CaMn(BO3)2 [R-3] was studied in r2SCAN, where its conventional cell volume (hexagonal axes) equals 300.3 Å³ and its number of atoms in the cell equals 30.

CdHgSSe [Pmm2] was studied in SG4, where its conventional cell volume equals 107.4 Å³ and its number of formula units Z equals 1.

Within r2SCAN, In3Al2N3As2 [Cm] is found to have a conventional cell volume of 350.9 Å³, a number of formula units Z of 2 and a volume per atom of 17.54 Å³.

Within HSE06, ZnAl2SiN4 [I-42m] is found to have a conventional cell volume of 165.0 Å³ and a number of atoms in the cell of 16.

C2HCl5 [Pnma] was studied in r2SCAN+D4, where its conventional cell volume (Z = 4) equals 683.6 Å³.

Within r2SCAN, Ti3InO [Cmmm] is found to have a conventional cell volume (20 atoms) of 303.9 Å³ and a volume per atom of 15.19 Å³.

Within PBEsol, RbLuS2 [R-3m] is found to have a conventional cell volume (hexagonal axes, 12 atoms) of 303.9 Å³.

Within rev-vdW-DF2, CdGeTe2 [I4/mcm] is found to have a conventional cell volume (16 atoms) of 448.3 Å³.

Pt3Pd2In [Fddd] was studied in PBEsol, where its conventional cell volume (Z = 8) equals 741.4 Å³.

Within r2SCAN+rVV10, MnVTe3 [P21/m] is found to have a conventional cell volume (10 atoms) of 253.5 Å³.

YCoAl2 [Cmcm] was studied in HSE06, where its conventional cell volume equals 280.4 Å³ and its number of formula units Z equals 4.

ordered Ba0.5Sr0.5TiO3 [Fm-3m] was studied in BLYP, where its conventional cell volume equals 519.6 Å³, its number of atoms in the cell equals 40 and its volume per atom equals 12.99 Å³.